orthorhombic Cr3B4 (space group Immm, No. 71) by PBE → unit-cell volume (14 atoms) 111.6 Å³
Ruddlesden–Popper Sr4Ru3O10 (space group Cmce, No. 64) by r2SCAN → unit cell volume 871.1 Å³, number of atoms in the cell 68, volume per atom 12.81 Å³
cubic Cs3VTe4 (space group I-43m, No. 217) by r2SCAN → volume of the conventional unit cell (16 atoms) 765.9 Å³
Ba3SrNb2O9 (space group P-3m1) by PBEsol → volume of the conventional unit cell (Z = 1) 231.9 Å³
Cd7MgS7Se (space group R3m) by SevenNet-l3i5 (machine-learned potential) → cell volume (hexagonal axes) 1262 Å³, number of formula units Z 3, volume per atom 26.30 Å³
monoclinic Sc2Zr2N3 (space group C2/m, No. 12) by SevenNet-0 (machine-learned potential) → cell volume (14 atoms) 189.6 Å³
tetragonal Ge (space group P-4m2, No. 115) by r²SCAN+rVV10 → cell volume 245.1 Å³, number of atoms in the cell 11
rhombohedral ZnO (space group R3m, No. 160) by PET-OMAD-S (machine-learned potential) → unit cell volume (hexagonal axes) 283.2 Å³, number of formula units Z 12
Ca2ScTaO6 (space group P4/mmm) by MACE-MPA-0 (machine-learned potential) → unit cell volume (Z = 1) 132.2 Å³
Sr2CdO2Br2 (space group C2/m) by r2SCAN → cell volume V (14 atoms) 325.3 Å³
hexagonal Ta2NbN3 (space group P-62m, No. 189) by PBEsol → volume of the unit cell 67.37 Å³, number of atoms in the cell 6
tetragonal Cu4TiTe4 (space group I-42m, No. 121) by r²SCAN+SOC → unit cell volume (18 atoms) 427.9 Å³, volume per atom 23.77 Å³
monoclinic CaV2O6 (space group C2/m, No. 12) by PBE (remark: it relaxed far from the starting structure) → unit cell volume (18 atoms) 281.0 Å³
tetragonal Sr3Zn2Ga (space group P4/mmm, No. 123) by r2SCAN → unit cell volume 175.7 Å³, number of formula units Z 1
tetragonal Nb2RuB2 (space group P4/mnc, No. 128) by r2SCAN → cell volume V 237.2 Å³, number of formula units Z 4
rhombohedral SrTe (space group R3m, No. 160) by PBEsol → volume of the unit cell (hexagonal axes) 437.0 Å³, number of atoms in the cell 12